{"formula": "Sn2In3RhSr3", "sg": "P-62m", "xc": "DFT-r2SCAN", "EFG tensor eigenvalue V_zz for Sr [×10²¹ V/m²]": -1.93, "η of the EFG at Sr": 0.65, "Sr NQCC (absolute value) [MHz]": 14.2, "maximum strontium nuclear quadrupole resonance (NQR) frequency [MHz]": 2.29, "EFG tensor eigenvalue V_zz for Rh [×10²¹ V/m²]": -3.75, "η of the EFG at Rh": 0.00}